Crystal & Symmetry & Method & Result \\
\hline
La3ZrAs4 & Cmmm & r2SCAN+rVV10 & occupied As 4s band center relative to the Fermi level -10.54 eV; 4p-projected electron count per As site in the occupied bands 3.8; occupied As 4p band center relative to the Fermi level -2.62 eV \\
Ag$_{2}$GaTe$_{3}$ & Cc & r2SCAN+rVV10 & occupied Te 5s band center relative to the Fermi level -11.19 eV; 5p-projected electron count per Te site in the occupied bands 4.4; occupied Te 5p band center relative to the Fermi level -2.53 eV \\
Ba2GeSbTe5 & Cmc21 & r2SCAN+rVV10 & occupied Sb 5s band center relative to the Fermi level -9.33 eV; 5p-projected electron count per Sb site in the occupied bands 2.7; 5s-projected electron count per Te site in the occupied bands 1.8; occupied Te 5s band center relative to the Fermi level -11.26 eV; 5p-projected electron count per Te site in the occupied bands 4.7; occupied Te 5p band center relative to the Fermi level -2.69 eV \\
Y$_{8}$Sn$_{3}$AsTe$_{4}$ & R$\bar{3}$m & r2SCAN+rVV10 & occupied Te 5p band center relative to the Fermi level -3.97 eV \\
La$_{4}$GeTeS$_{2}$ & P2/m & r2SCAN+rVV10 & occupied S 3p band center relative to the Fermi level -4.37 eV \\
Sb$_{4}$As$_{2}$Se$_{3}$ & C2/m & r2SCAN+rVV10 & occupied As 4p band center relative to the Fermi level -3.04 eV; 4p-projected electron count per Se site in the occupied bands 4.4; occupied Se 4p band center relative to the Fermi level -3.42 eV \\
NaCl-type LaBi & - & r2SCAN+rVV10 & occupied Bi 6p band center relative to the Fermi level -1.68 eV \\
Na2PuAgSb2 & Pmc21 & r2SCAN+rVV10 & occupied Sb 5s band center relative to the Fermi level -9.17 eV; 5p-projected electron count per Sb site in the occupied bands 4.0; occupied Sb 5p band center relative to the Fermi level -2.08 eV \\
K$_{3}$Ce$_{2}$HgS$_{6}$ & C2/m & r2SCAN+rVV10 & occupied Hg 5d band center relative to the Fermi level -6.84 eV; 3p-projected electron count per S site in the occupied bands 4.8; occupied S 3p band center relative to the Fermi level -2.38 eV \\
La$_{4}$SiAs$_{2}$S & P2/m & r2SCAN+rVV10 & occupied As 4s band center relative to the Fermi level -9.88 eV; 4p-projected electron count per As site in the occupied bands 3.8; occupied As 4p band center relative to the Fermi level -1.94 eV; 3p-projected electron count per S site in the occupied bands 4.7; occupied S 3p band center relative to the Fermi level -3.75 eV \\
Np3Rh4P4 & Immm & r²SCAN & occupied P 3p band center relative to the Fermi level -4.22 eV \\
La$_{6}$Bi$_{2}$AsSe$_{3}$ & C2/m & r2SCAN+rVV10 & occupied Se 4p band center relative to the Fermi level -4.29 eV \\
UCu₃K₂S₅ & Cmcm, #63 & r²SCAN & occupied U 5f band center relative to the Fermi level -1.10 eV; 3p-projected electron count per S site in the occupied bands 4.8; occupied S 3p band center relative to the Fermi level -3.40 eV \\
La$_{2}$Bi$_{2}$TeSe & P4mm & r2SCAN+rVV10 & occupied Se 4p band center relative to the Fermi level -2.46 eV \\
Sc$_{4}$GeC$_{2}$As & P$\bar{6}$m2 & r²SCAN & occupied C 2p band center relative to the Fermi level -1.85 eV; 4s-projected electron count per As site in the occupied bands 1.7; occupied As 4s band center relative to the Fermi level -10.77 eV; 4p-projected electron count per As site in the occupied bands 3.8; occupied As 4p band center relative to the Fermi level -2.77 eV \\
RbRhNp$_{2}$S$_{4}$ & Cmcm & r²SCAN & occupied Np 5f band center relative to the Fermi level -0.85 eV; 3p-projected electron count per S site in the occupied bands 4.5; occupied S 3p band center relative to the Fermi level -3.78 eV \\
Ag$_{2}$InTe$_{3}$ & Cc & r2SCAN+rVV10 & occupied Te 5s band center relative to the Fermi level -11.06 eV; 5p-projected electron count per Te site in the occupied bands 4.5; occupied Te 5p band center relative to the Fermi level -2.42 eV \\
Tl2AgPbBr6 & P21/c & r2SCAN+rVV10 & occupied Pb 6s band center relative to the Fermi level -7.08 eV; 6p-projected electron count per Pb site in the occupied bands 1.5; 4p-projected electron count per Br site in the occupied bands 5.4; occupied Br 4p band center relative to the Fermi level -2.09 eV \\
Rb$_{3}$TlMn$_{2}$Br$_{9}$ & P$\bar{3}$m1 & r2SCAN+U+rVV10 & occupied Mn 3d band center relative to the Fermi level -3.72 eV; 4p-projected electron count per Br site in the occupied bands 5.6; occupied Br 4p band center relative to the Fermi level -2.19 eV \\
La$_{2}$Au$_{2}$As$_{3}$ & C2/m & r²SCAN & occupied As 4s band center relative to the Fermi level -11.18 eV; 4p-projected electron count per As site in the occupied bands 3.7; occupied As 4p band center relative to the Fermi level -3.17 eV \\
ScHfSnC & P-3m1 & r²SCAN & occupied Sn 5p band center relative to the Fermi level -2.94 eV; 2p-projected electron count per C site in the occupied bands 3.4; occupied C 2p band center relative to the Fermi level -3.03 eV \\
LaZrSb$_{3}$ & Pbcm & r2SCAN+rVV10 & occupied Sb 5s band center relative to the Fermi level -9.19 eV; 5p-projected electron count per Sb site in the occupied bands 3.4; occupied Sb 5p band center relative to the Fermi level -2.51 eV \\
Hf$_{3}$ZrC$_{2}$Se$_{2}$ & P3m1 & r²SCAN & occupied Se 4p band center relative to the Fermi level -5.04 eV \\
La$_{6}$BiSb$_{2}$As$_{3}$ & C2/m & r2SCAN+rVV10 & occupied Bi 6p band center relative to the Fermi level -1.42 eV; 5s-projected electron count per Sb site in the occupied bands 1.5; occupied Sb 5s band center relative to the Fermi level -8.36 eV; 5p-projected electron count per Sb site in the occupied bands 3.8; occupied Sb 5p band center relative to the Fermi level -1.53 eV; 4s-projected electron count per As site in the occupied bands 1.5 \\